formula & symmetry & method & total magnetic moment per formula unit [μB] \\
\hline
β-BiI & C2/m & r²SCAN+D3 & 0.00 \\
NaHf8Cu4Si8P4Te2Se2Cl & I4/mmm & r²SCAN+rVV10 & 0.00 \\